Simulation summary

r2SCAN+rVV10 predicts that CdGaAsS (Pmn21) has a unit cell volume of 188.9 Å³ and a number of atoms in the cell of 8.
r2SCAN+rVV10 gives In₂MgSiO₆ (R-3, No. 148) a cell volume (hexagonal axes, Z = 3) of 303.0 Å³.
PBE gives Sn₃SiO₈ (Immm, No. 71) a cell volume of 274.8 Å³, a number of formula units Z of 2 and a volume per atom of 11.45 Å³.
r2SCAN gives BaIn2O4 (P21/m) a unit cell volume of 221.1 Å³, a number of atoms in the cell of 14 and a volume per atom of 15.79 Å³.